* P2Cl4 in P2_1/c, No. 14: G₀W₀@r2SCAN, before the exciton one-shot GW bandgap before subtracting the exciton binding energy 4.01 eV
* GaInTeO6 in P321, No. 150: G₀W₀@r2SCAN, before the exciton one-shot GW bandgap before subtracting the exciton binding energy 4.20 eV